Simulation summary

## Sc₄AsTe₃ (#65)
r2SCAN results
volume of the conventional unit cell: 390.6 Å³
number of atoms in the cell: 16
volume per atom: 24.41 Å³

## 21R-SiC (R3m)
PET-MAD-S 1.6+D3(BJ) (machine-learned potential) results
volume of the conventional unit cell (hexagonal axes): 430.0 Å³
number of formula units Z: 21

## NiPd₄Pt₈Al (#127)
r2SCAN results
volume of the conventional unit cell: 827.7 Å³
number of formula units Z: 4
volume per atom: 14.78 Å³

## MgCuAgBe₃ (#160)
r2SCAN results
volume of the conventional unit cell (hexagonal axes, 18 atoms): 207.5 Å³